Calculated properties

According to HSEsol, SnCo3Fe2 (P-3m1, #164) (on the lattice of Fe2Co3Ge) has a computed bandgap of 0.0 eV. According to r2SCAN meta-GGA, Fe2TaB2 (I4/mmm, #139) has a Ta-site Vzz of -11.2 ×10²¹ V/m², an EFG asymmetry parameter η at the Ta site of 0.00, an abs(CQ) for Ta of 860 MHz, a highest Ta NQR frequency of 184 MHz, a Fe-site Vzz of 0.84 ×10²¹ V/m² and an EFG asymmetry parameter η at the Fe site of 0.00. According to r2SCANh, NaLaOsH6 (F-43m) has a net magnetic moment μ of 0.0 μB per atom. According to r2SCAN meta-GGA, SnRuMnTa (F-43m, #216) has an electron DOS effective mass of 0.73 m₀, a conduction band effective density of states Nc at room temperature of 1.6e+19 per cm³, an energy separation between the two lowest conduction bands of 0.40 eV, an effective hole mass of 0.46 m₀, a mh* (DOS) of 0.91 m₀ and a valence-band effective DOS at room temperature of 2.2e+19 per cm³. At the r2SCAN meta-GGA level, Ta2O3(SeO3)2 (P21/c) shows an energy spacing of the two uppermost valence bands of 0.00 eV. At the r2SCAN+U level, CuGeF6 (P-1) shows a shear modulus of elasticity of 20 GPa and a Young's modulus of 51 GPa. According to r2SCAN meta-GGA, olivine ScLiGeO4 (remark: without LO-TO splitting) has a highest phonon wavenumber at q = 0 (without LO–TO splitting) of 853 cm⁻¹. At the r2SCAN + SOC level, hole carriers in stannite-type CZTSe (remark: The undoped crystal's own electrons and holes change the coefficient by 10 μV/K or more up to 10¹⁹ per cm³ at 300 K, up to 10²⁰ at 600 K and up to 10²⁰ at 900 K, and the second set's often at heavier doping and lower temperature too. Those values, of which some even have their sign reversed, hang on the gap, and on giving electrons and holes the same relaxation time. r2SCAN usually makes a gap too narrow. HSE06 gives these bands a gap of 0.57 eV) shows a Seebeck coefficient at 600 K and a carrier concentration of 1e+18 cm⁻³ of -62 μV/K, a Seebeck coefficient at 600 K and a carrier concentration of 1e+19 cm⁻³ of 8 μV/K, a Seebeck coefficient at 600 K and a carrier concentration of 1e+20 cm⁻³ of 224 μV/K and a Seebeck coefficient at 600 K and a carrier concentration of 1e+21 cm⁻³ of 113 μV/K. At the r2SCAN+rVV10 level, BaGeS2 (P21/c, #14) (at 300 K) shows a median heat-carrier speed in the most thermally conductive direction of 1.3 km s⁻¹ and a median lifetime of heat-carrying phonons along the direction of highest thermal conductivity of 3.8 ps. According to r2SCAN meta-GGA, Nb4Ba4O11 (Cmmm, #65) has a stiffness matrix element C44 of 71.9 GPa, a stiffness matrix element C55 of 87.5 GPa and a stiffness matrix element C66 of 75.7 GPa. At the r2SCAN meta-GGA level, Ga8Pd2Ni (C2/m, #12) shows a reflectance at 450 nm of 65 %, a reflectance at 550 nm of 68 %, a reflectance at 633 nm of 69 % and a reflectance at 650 nm of 70 %. At the r2SCAN meta-GGA level, Fe4NbP2 (P42/mnm, #136) shows an unscreened Drude plasma energy of 2.84 eV, a smallest principal value of unscreened ħω_p of 2.66 eV, a lowest plasmon energy ħω_pl of 21.42 eV, a solar absorptance at zero transmittance of 42 %, a fraction of daylight transmitted by a 10-nm-thick film of 19 % and a hyperbolic window width of 0.00 eV. According to r2SCAN+D3(BJ)-ATM, cesium incorporated on the rubidium sublattice (Cs_Rb) (site 1 of 2) in Mo3Rb2As3 (P-6m2, #187) (1 in 8) has a near-Fermi-level density of states (DOS, window half-width ≈ 0.4 eV) of 0.507 states/eV per atom. According to r2SCAN+U, CoZnGeO4 (P4122, #91) has a Zn-site Vzz of -2.44 ×10²¹ V/m², an EFG asymmetry parameter η at the Zn site of 0.76, an abs(CQ) for Zn of 7.21 MHz, a highest Zn NQR frequency of 1.98 MHz, a Co-site Vzz of -2.00 ×10²¹ V/m² and an EFG asymmetry parameter η at the Co site of 0.76. At the r2SCAN+D3(BJ)+SOC level, Ag2SiTe3 (Cmc21) (remark: doubtful) shows a hole conductivity effective mass (directional harmonic mean) of 0.178 m₀. At the HSE12 level, Al2In3AsSb4 (R3m, #160) (at 2 GPa) shows a volume per atom of 30 Å3/atom.